Simulation summary

crystal	symmetry	theory	result
CdK2Te2	No. 72	r²SCAN+rVV10	EFG tensor eigenvalue V_zz for K -0.84 ×10²¹ V/m²; K quadrupolar asymmetry parameter η_Q 0.67; K quadrupolar coupling constant C_Q (absolute value) 1.23 MHz; highest K NQR frequency 0.657 MHz; EFG tensor eigenvalue V_zz for Cd 0.51 ×10²¹ V/m²; Cd quadrupolar asymmetry parameter η_Q 0.51
La3NiSn7	No. 38	r2SCAN	EFG tensor eigenvalue V_zz for Ni -0.75 ×10²¹ V/m²; Ni quadrupolar asymmetry parameter η_Q 0.89; Ni quadrupolar coupling constant C_Q (absolute value) 2.94 MHz; highest Ni NQR frequency 1.65 MHz
C42H30N2O2	P-1	r²SCAN+rVV10	EFG tensor eigenvalue V_zz for O -17.2 ×10²¹ V/m²; O quadrupolar asymmetry parameter η_Q 0.95; O quadrupolar coupling constant C_Q (absolute value) 10.7 MHz; highest O NQR frequency 2.85 MHz; EFG tensor eigenvalue V_zz for N -10.0 ×10²¹ V/m²; N quadrupolar asymmetry parameter η_Q 0.24
C6H13ClN2	No. 36	r²SCAN+rVV10	EFG tensor eigenvalue V_zz for Cl 3.54 ×10²¹ V/m²; Cl quadrupolar asymmetry parameter η_Q 0.01; Cl quadrupolar coupling constant C_Q (absolute value) 7.00 MHz; highest Cl NQR frequency 3.50 MHz
CuY2Zn16	No. 160	r2SCAN	EFG tensor eigenvalue V_zz for Cu -1.64 ×10²¹ V/m²; Cu quadrupolar asymmetry parameter η_Q 0.00; Cu quadrupolar coupling constant C_Q (absolute value) 8.73 MHz; highest Cu NQR frequency 4.36 MHz
As2CuLa2O2Ti	No. 115	r2SCAN	EFG tensor eigenvalue V_zz for As 11.7 ×10²¹ V/m²; As quadrupolar asymmetry parameter η_Q 0.44; As quadrupolar coupling constant C_Q (absolute value) 88.2 MHz; highest As NQR frequency 45.5 MHz
vacancy-ordered double perovskite Cs2I6Pt	-	r²SCAN+rVV10	EFG tensor eigenvalue V_zz for Cs 0.00 ×10²¹ V/m²; EFG tensor eigenvalue V_zz for Pt 0.00 ×10²¹ V/m²; EFG tensor eigenvalue V_zz for I 82.0 ×10²¹ V/m²; I quadrupolar asymmetry parameter η_Q 0.00; I quadrupolar coupling constant C_Q (absolute value) 1365 MHz; highest I NQR frequency 409 MHz
CrF5	No. 62	r²SCAN+U+rVV10	EFG tensor eigenvalue V_zz for Cr 5.02 ×10²¹ V/m²; Cr quadrupolar asymmetry parameter η_Q 0.37; Cr quadrupolar coupling constant C_Q (absolute value) 18.2 MHz; highest Cr NQR frequency 9.31 MHz
C12H13N3O2S	No. 2	r²SCAN+rVV10	EFG tensor eigenvalue V_zz for S 2.30 ×10²¹ V/m²; S quadrupolar asymmetry parameter η_Q 0.49; S quadrupolar coupling constant C_Q (absolute value) 3.86 MHz; highest S NQR frequency 2.01 MHz
Au3Ca	No. 59	r2SCAN	EFG tensor eigenvalue V_zz for Ca 0.62 ×10²¹ V/m²; Ca quadrupolar asymmetry parameter η_Q 0.34; Ca quadrupolar coupling constant C_Q (absolute value) 0.612 MHz; highest Ca NQR frequency 0.130 MHz
C3S6Ta6Y	No. 12	r2SCAN	EFG tensor eigenvalue V_zz for Y -8.08 ×10²¹ V/m²; Y quadrupolar asymmetry parameter η_Q 0.01
Br2Ni	No. 166	r²SCAN+U+rVV10	EFG tensor eigenvalue V_zz for Ni 0.30 ×10²¹ V/m²; Ni quadrupolar asymmetry parameter η_Q 0.00; Ni quadrupolar coupling constant C_Q (absolute value) 1.17 MHz; highest Ni NQR frequency 0.585 MHz; EFG tensor eigenvalue V_zz for Br -5.16 ×10²¹ V/m²; Br quadrupolar asymmetry parameter η_Q 0.00
AuTa2Ti	No. 99	r2SCAN	EFG tensor eigenvalue V_zz for Ti 0.96 ×10²¹ V/m²; Ti quadrupolar asymmetry parameter η_Q 0.00; Ti quadrupolar coupling constant C_Q (absolute value) 5.73 MHz; highest Ti NQR frequency 1.23 MHz
Br2Fe2I6Ni	No. 147	r²SCAN+U+rVV10	EFG tensor eigenvalue V_zz for I 38.7 ×10²¹ V/m²; I quadrupolar asymmetry parameter η_Q 0.79; I quadrupolar coupling constant C_Q (absolute value) 643 MHz; highest I NQR frequency 176 MHz; EFG tensor eigenvalue V_zz for Br 21.1 ×10²¹ V/m²; Br quadrupolar asymmetry parameter η_Q 0.00
Mg2Zn6Zr	No. 191	r2SCAN	EFG tensor eigenvalue V_zz for Mg -0.60 ×10²¹ V/m²; Mg quadrupolar asymmetry parameter η_Q 0.00; Mg quadrupolar coupling constant C_Q (absolute value) 2.86 MHz; highest Mg NQR frequency 0.859 MHz; EFG tensor eigenvalue V_zz for Zr -2.04 ×10²¹ V/m²; Zr quadrupolar asymmetry parameter η_Q 0.00
C2H8AuClN4S2	C2/c	r²SCAN+rVV10	EFG tensor eigenvalue V_zz for S 19.8 ×10²¹ V/m²; S quadrupolar asymmetry parameter η_Q 0.52; S quadrupolar coupling constant C_Q (absolute value) 33.2 MHz; highest S NQR frequency 17.3 MHz